Compound	Space group	Functional	Unit cell volume [Å³]	Number of formula units Z
Fe3Al2Ge	P-3m1	PET-OMat-S (machine-learned potential)	70.66	1